DFT results

triclinic MgPuO2(OH)4·2H2O (space group P-1) | HSE06 | calculated E_gap 3.23 eV
tetragonal lead mercury fluoride PbHg4F6 (space group P4/nmm) | r2SCAN | calculated direct gap E_g^dir 2.65 eV
fcc Ti | PBEsol | electronic density of states near the Fermi level (within about 0.2 eV) 1.651 states/eV per atom | Fermi-surface average of v_F 3.551 10⁵ m/s | isotropic shear modulus μ (Hill approximation) 37.45 GPa | modulus of elasticity (Hill average) 101.3 GPa | elastic constant C11 140.0 GPa | elastic constant C12 102.4 GPa; vs measured: Ti (hcp, P63/mmc): Young's modulus = 110 GPa; Ti (α (hcp), P63/mmc): shear modulus = 45.6 GPa (293 K)
monoclinic Na4C2N4H2(CN2) (space group C2) | r2SCAN | volume 12.1 Å^3/atom
orthorhombic rubidium zinc telluride Rb2ZnTe2 (space group Pmmn) | r2SCAN+rVV10 | total (electronic + ionic) dielectric constant 7.5
zinc-blende ZnS, ε_biax = +2% in the (001) plane | HSE06@PBE | calculated E_gap 3.21 eV; vs measured: unstrained ZnS (β, F-43m): band gap = 3.54 eV (300 K)
hcp Zn | PW91 | electronic density of states near the Fermi level (within about 0.4 eV) 0.226 states/eV per atom
rutile IrO2, ε_biax = +0.8% in the (001) plane | PBEsol | out-of-plane (c-axis) ρλ product 15.72 10⁻¹⁶ Ω m² | strain energy 1.960 meV atom⁻¹ | mean in-plane normal stress in the tension-positive convention 3.649 GPa
hexagonal yttrium indium gallium oxide Y2InGaO6 (space group P-6m2), uniaxial [1-100] strain of +1% | HSE06@PBE | calculated E_gap 3.80 eV
triclinic Pr10Si6O20CN6 (space group P1) | HSE06 (remark: 4f levels left out) | calculated direct gap E_g^dir 4.61 eV
tetragonal intermetallic OsBi2 (space group I4/mcm) | r2SCAN | net magnetic moment μ 0.00 Bohr magnetons per atom
alpha-PbO2 (space group Pbcn) | PBEsol | lowest zone-center optical phonon frequency (negative if imaginary) 77.25 1/cm